{"compound": "Cd₂TaO₃(BO₃)", "space_group": "Cmcm", "method": "r2SCAN", "unit-cell volume (40 atoms) [Å³]": 492.8}